Computed values

Mg4MnSe5 [C2/m] by r2SCAN shifted to the HSE06 gap -> calculated absorption onset relative to the band gap 0.71 eV, photon energy hν at the 10 per micron onset of direct absorption 3.83 eV, direct optical absorption coefficient α at λ = 589 nm 0.00 per μm, theoretical maximum power conversion efficiency of a 0.5 μm thick solar cell from direct absorption 2.8 %
YVO3 [Imma] by r2SCAN+U shifted to the HSE06 gap -> calculated absorption onset relative to the band gap 0.13 eV, photon energy hν at the 10 per micron onset of direct absorption 2.83 eV, direct optical absorption coefficient α at λ = 589 nm 0.00 per μm, theoretical maximum power conversion efficiency of a 0.5 μm thick solar cell from direct absorption 7.3 %
C26H18Cl6N2O2 [P-1] by r2SCAN+rVV10 shifted to the HSE06 gap -> calculated absorption onset relative to the band gap 0.03 eV, photon energy hν at the 10 per micron onset of direct absorption 2.77 eV, direct optical absorption coefficient α at λ = 589 nm 0.00 per μm, theoretical maximum power conversion efficiency of a 0.5 μm thick solar cell from direct absorption 6.2 %
NaCdAuTe2 [Pccm] by r2SCAN shifted to the HSE06 gap + SOC -> calculated absorption onset relative to the band gap 0.80 eV, photon energy hν at the 10 per micron onset of direct absorption 2.77 eV, direct optical absorption coefficient α at λ = 589 nm 0.15 per μm, theoretical maximum power conversion efficiency of a 0.5 μm thick solar cell from direct absorption 10.5 %
ErAsTe [Pnma] by r2SCAN shifted to the HSE06 gap (remark: 4f levels left out) -> calculated absorption onset relative to the band gap 0.08 eV, photon energy hν at the 10 per micron onset of direct absorption 1.14 eV, direct optical absorption coefficient α at λ = 589 nm 30 per μm, theoretical maximum power conversion efficiency of a 0.5 μm thick solar cell from direct absorption 16.1 %
Cs3PbGe2Br9 [P-3m1] by r2SCAN shifted to the HSE06 gap + SOC -> calculated absorption onset relative to the band gap 0.31 eV, photon energy hν at the 10 per micron onset of direct absorption 1.95 eV, direct optical absorption coefficient α at λ = 589 nm 12 per μm, theoretical maximum power conversion efficiency of a 0.5 μm thick solar cell from direct absorption 19.4 %
AgGeSbO5 [C2/c] by r2SCAN shifted to the HSE06 gap -> calculated absorption onset relative to the band gap 0.87 eV, photon energy hν at the 10 per micron onset of direct absorption 4.97 eV, direct optical absorption coefficient α at λ = 589 nm 0.00 per μm, theoretical maximum power conversion efficiency of a 0.5 μm thick solar cell from direct absorption 7.1 %
Cu3AuS2 [R-3m] by r2SCAN shifted to the HSE06 gap -> calculated absorption onset relative to the band gap 0.00 eV, photon energy hν at the 10 per micron onset of direct absorption 2.97 eV, direct optical absorption coefficient α at λ = 589 nm 0.00 per μm, theoretical maximum power conversion efficiency of a 0.5 μm thick solar cell from direct absorption 9.2 %
K3TaPo2Se2 [Fmm2] by r2SCAN+rVV10 shifted to the HSE06 gap -> calculated absorption onset relative to the band gap 0.03 eV, photon energy hν at the 10 per micron onset of direct absorption 2.56 eV, direct optical absorption coefficient α at λ = 589 nm 2.7 per μm, theoretical maximum power conversion efficiency of a 0.5 μm thick solar cell from direct absorption 22.9 %
gallium(I) iodide [I4/mmm] by r2SCAN+rVV10 shifted to the HSE06 gap -> calculated absorption onset relative to the band gap 0.73 eV, photon energy hν at the 10 per micron onset of direct absorption 2.79 eV, direct optical absorption coefficient α at λ = 589 nm 0.11 per μm, theoretical maximum power conversion efficiency of a 0.5 μm thick solar cell from direct absorption 11.7 %
AgMn2InSe4 [I-42m] by r2SCAN+rVV10 shifted to the HSE06 gap -> calculated absorption onset relative to the band gap 0.07 eV, photon energy hν at the 10 per micron onset of direct absorption 2.98 eV, direct optical absorption coefficient α at λ = 589 nm 0.00 per μm, theoretical maximum power conversion efficiency of a 0.5 μm thick solar cell from direct absorption 17.5 %
Fr2Cd2S3 [C2/m] by r2SCAN+rVV10 shifted to the HSE06 gap -> calculated absorption onset relative to the band gap 0.17 eV, photon energy hν at the 10 per micron onset of direct absorption 3.53 eV, direct optical absorption coefficient α at λ = 589 nm 0.00 per μm, theoretical maximum power conversion efficiency of a 0.5 μm thick solar cell from direct absorption 13.7 %
C3H10Cu2N14 [P-1] by r2SCAN+rVV10 shifted to the HSE06 gap -> calculated absorption onset relative to the band gap 0.06 eV, photon energy hν at the 10 per micron onset of direct absorption 3.03 eV, direct optical absorption coefficient α at λ = 589 nm 0.00 per μm, theoretical maximum power conversion efficiency of a 0.5 μm thick solar cell from direct absorption 7.6 %
Fe7(AsO4)6 [P-1] by r2SCAN+U shifted to the HSE06 gap -> calculated absorption onset relative to the band gap 0.99 eV, photon energy hν at the 10 per micron onset of direct absorption 3.59 eV, direct optical absorption coefficient α at λ = 589 nm 0.00 per μm, theoretical maximum power conversion efficiency of a 0.5 μm thick solar cell from direct absorption 10.9 %
HoAuO3 [P21/m] by r2SCAN shifted to the HSE06 gap (remark: 4f levels left out) -> calculated absorption onset relative to the band gap 0.42 eV, photon energy hν at the 10 per micron onset of direct absorption 3.61 eV, direct optical absorption coefficient α at λ = 589 nm 0.00 per μm, theoretical maximum power conversion efficiency of a 0.5 μm thick solar cell from direct absorption 4.7 %
Pb4AlSb3O13 [R3m] by r2SCAN shifted to the HSE06 gap -> calculated absorption onset relative to the band gap 0.87 eV, photon energy hν at the 10 per micron onset of direct absorption 3.89 eV, direct optical absorption coefficient α at λ = 589 nm 0.00 per μm, theoretical maximum power conversion efficiency of a 0.5 μm thick solar cell from direct absorption 2.5 %
V2CoIrGe2 [Pm] by r2SCAN shifted to the HSE06 gap -> calculated absorption onset relative to the band gap 0.42 eV, photon energy hν at the 10 per micron onset of direct absorption 2.08 eV, direct optical absorption coefficient α at λ = 589 nm 13 per μm, theoretical maximum power conversion efficiency of a 0.5 μm thick solar cell from direct absorption 22.6 %
BaMgSn [P63/mmc] by r2SCAN shifted to the HSE06 gap -> calculated absorption onset relative to the band gap 0.43 eV, photon energy hν at the 10 per micron onset of direct absorption 1.08 eV, direct optical absorption coefficient α at λ = 589 nm 61 per μm, theoretical maximum power conversion efficiency of a 0.5 μm thick solar cell from direct absorption 0.3 %
CuCoFeF6 [P42nm] by r2SCAN+U shifted to the HSE06 gap -> calculated absorption onset relative to the band gap 0.01 eV, photon energy hν at the 10 per micron onset of direct absorption 1.34 eV, direct optical absorption coefficient α at λ = 589 nm 2.1 per μm, theoretical maximum power conversion efficiency of a 0.5 μm thick solar cell from direct absorption 21.6 %
Bi2SnSe4 [Cmcm] by r2SCAN+rVV10 shifted to the HSE06 gap -> calculated absorption onset relative to the band gap 0.46 eV, photon energy hν at the 10 per micron onset of direct absorption 1.63 eV, direct optical absorption coefficient α at λ = 589 nm 52 per μm, theoretical maximum power conversion efficiency of a 0.5 μm thick solar cell from direct absorption 20.1 %
GdUH2I4 [P-6m2] by r2SCAN+rVV10 shifted to the HSE06 gap -> calculated absorption onset relative to the band gap 0.33 eV, photon energy hν at the 10 per micron onset of direct absorption 2.12 eV, direct optical absorption coefficient α at λ = 589 nm 8.7 per μm, theoretical maximum power conversion efficiency of a 0.5 μm thick solar cell from direct absorption 20.7 %
KYPo2 [R-3m] by r2SCAN+rVV10 shifted to the HSE06 gap -> calculated absorption onset relative to the band gap 0.80 eV, photon energy hν at the 10 per micron onset of direct absorption 2.59 eV, direct optical absorption coefficient α at λ = 589 nm 0.00 per μm, theoretical maximum power conversion efficiency of a 0.5 μm thick solar cell from direct absorption 7.9 %
Ag2CdSnSe3S [Cm] by r2SCAN+rVV10 shifted to the HSE06 gap -> calculated absorption onset relative to the band gap 0.04 eV, photon energy hν at the 10 per micron onset of direct absorption 2.10 eV, direct optical absorption coefficient α at λ = 589 nm 10 per μm, theoretical maximum power conversion efficiency of a 0.5 μm thick solar cell from direct absorption 25.5 %
HgCdS2 [P21/m] by r2SCAN+rVV10 shifted to the HSE06 gap -> calculated absorption onset relative to the band gap 0.03 eV, photon energy hν at the 10 per micron onset of direct absorption 2.54 eV, direct optical absorption coefficient α at λ = 589 nm 4.8 per μm, theoretical maximum power conversion efficiency of a 0.5 μm thick solar cell from direct absorption 30.5 %